Simulation summary

| Formula | Space group | Case | Functional | Remark | Result | experiment |
|---|---|---|---|---|---|---|
| hexagonal Gd2O3 | P-3m1 | +1.6% biaxial strain in the (11-20) plane, other dimensions held | PBEsol | - | directional harmonic mean hole mass ⟨1/m_h*⟩⁻¹ 1.002 m_e; maximum local spin moment 6.780 μ_B; energy difference ΔE with respect to the unstrained lattice 5.963 meV atom⁻¹; ⟨σ_∥⟩ (tension positive) 4.577 GPa | - |
| Mg2HgZnS4 | I-42m | +1.5% [100]/[001] shear strain | GLLB-SC | - | directional harmonic mean hole mass ⟨1/m_h*⟩⁻¹ 0.567 m_e | - |
| zincite (ZnO) | - | +1.5% [11-20]/[1-100] shear strain | r2SCAN | - | directional harmonic mean hole mass ⟨1/m_h*⟩⁻¹ 0.579 m_e; energy difference ΔE with respect to the unstrained lattice 0.363 meV atom⁻¹; shear stress 0.570 GPa | unstrained ZnO (P63mc): hole mass 0.59 m_e (overall value) |
| Sc3Al2GaN6 | P3m1 | - | r2SCAN+D3(BJ) | - | directional harmonic mean hole mass ⟨1/m_h*⟩⁻¹ 3.772 m_e | - |
| ScInN2 | Cmmm | 1 + 1 superlattice | LDA (VWN) | doubtful | directional harmonic mean hole mass ⟨1/m_h*⟩⁻¹ 1.742 m_e | - |
| Mo3S4Se2 | Cm | - | r2SCAN+D3(BJ) | - | directional harmonic mean hole mass ⟨1/m_h*⟩⁻¹ 0.774 m_e | - |
| Li2MnSnSe4 | I-4 | +1.5% isotropic strain within the (110) plane | PBEsol | - | directional harmonic mean hole mass ⟨1/m_h*⟩⁻¹ 1.175 m_e; maximum local spin moment 4.131 μ_B; energy difference ΔE with respect to the unstrained lattice 1.709 meV atom⁻¹; ⟨σ_∥⟩ (tension positive) 0.791 GPa | - |
| Ga2AsP | Pca21 | 2 + 2 superlattice | HSE06 | - | directional harmonic mean hole mass ⟨1/m_h*⟩⁻¹ 0.225 m_e | - |
| cubic LaAlO3 | Pm-3m | - | LDA | doubtful | directional harmonic mean hole mass ⟨1/m_h*⟩⁻¹ 0.883 m_e | - |
| Pd2TeSeO6 | Cm | -1% [010] uniaxial strain | mBEEF | - | directional harmonic mean hole mass ⟨1/m_h*⟩⁻¹ 2.289 m_e | - |
| Zn4SeTe2S | Cm | +0.8% [001] uniaxial strain | PBEsol | - | directional harmonic mean hole mass ⟨1/m_h*⟩⁻¹ 0.246 m_e; energy difference ΔE with respect to the unstrained lattice 0.298 meV atom⁻¹; σ_uniaxial (tensile > 0) 0.570 GPa | - |
| CaCu2SiSe3Te | Cm | - | PBEsol | - | directional harmonic mean hole mass ⟨1/m_h*⟩⁻¹ 0.298 m_e | - |
| Pb2Sn2TeSSe2 | Cm | superlattice with 2/2 periodicity | r2SCAN+rVV10 | - | directional harmonic mean hole mass ⟨1/m_h*⟩⁻¹ 0.212 m_e | - |
| Tl2ZrCl4I2 | C2/m | - | WC | - | directional harmonic mean hole mass ⟨1/m_h*⟩⁻¹ 0.745 m_e | - |
| Hg3PbSe4 | P-43m | - | PBEsol | - | directional harmonic mean hole mass ⟨1/m_h*⟩⁻¹ 1.435 m_e; G_VRH 5.99 GPa; polycrystalline Young's modulus (Hill) 17.21 GPa; highest Γ-point phonon frequency of the simulation cell 158.9 1/cm; mixing enthalpy with respect to F-43m HgSe and F-43m PbSe 29.25 meV atom⁻¹; Poisson's ratio (Hill) 0.437 | - |
| BaAlInSe2Te2 | Ama2 | - | vdW-DF3-opt1 | - | directional harmonic mean hole mass ⟨1/m_h*⟩⁻¹ 0.726 m_e; mixing enthalpy with respect to Cccm BaAl2Se2Te2 and Cccm BaIn2Se2Te2 4.204 meV atom⁻¹ | - |
| Ra2Be4As3P | Amm2 | - | r2SCAN | - | directional harmonic mean hole mass ⟨1/m_h*⟩⁻¹ 0.230 m_e; highest Γ-point phonon frequency of the simulation cell 531.3 1/cm; mixing enthalpy with respect to I4/mmm RaBe2P2 and I4/mmm RaBe2As2 1.724 meV atom⁻¹ | - |
| Ga4Al3SbAs6 | R3m | - | TASK | - | directional harmonic mean hole mass ⟨1/m_h*⟩⁻¹ 0.285 m_e | - |
| CdHgZn3Se5 | Imm2 | +3% biaxial strain in the (001) plane | mBJ | - | directional harmonic mean hole mass ⟨1/m_h*⟩⁻¹ 0.395 m_e | - |
| N | Immm | - | LAK | doubtful | directional harmonic mean hole mass ⟨1/m_h*⟩⁻¹ 5.551 m_e | - |
| C2H6Zn | P2_1/c | - | r2SCAN+D3(BJ) | doubtful | directional harmonic mean hole mass ⟨1/m_h*⟩⁻¹ 1.718 m_e | - |
| Ga2BPAs2 | Imm2 | +3% (001) biaxial strain, out-of-plane dimension fixed | PBEsol | doubtful: the gap is so narrow that the bands may be inverted | directional harmonic mean hole mass ⟨1/m_h*⟩⁻¹ 0.143 m_e | - |
| Ga3Al2P3As2 | R3m | - | MGGAC | - | directional harmonic mean hole mass ⟨1/m_h*⟩⁻¹ 0.315 m_e | - |
| Rb2AgP | Cmcm | - | MS-PBEl | doubtful | directional harmonic mean hole mass ⟨1/m_h*⟩⁻¹ 2.099 m_e | - |